At the an estimate of Ce³⁺'s light (r2SCAN+U ΔSCF and a learned potential's force constants, scaled to measurement) level, Ca2Al2O5 [Ima2] shows an estimated energy of Ce³⁺'s 5d-4f emission of 2.47 eV.

At the an estimate of Ce³⁺'s light (r2SCAN+U ΔSCF and a learned potential's force constants, scaled to measurement) level, calcium thioaluminate [Pnma] shows an estimated energy of Ce³⁺'s 5d-4f emission of 2.62 eV.